Computed values

| Crystal | Symmetry | Theory | Occupation n_3d per Ni atom | Ni 3d-band center vs. VBM (occupied states) [eV] | Occupation n_2p per B atom | Occupation n_4p per Se atom | Se 4p-band center vs. VBM (occupied states) [eV] |
|---|---|---|---|---|---|---|---|
| NiBSe3 | #12 | r²SCAN+rVV10 | 8.6 | -2.87 | 2.4 | 4.2 | -3.46 |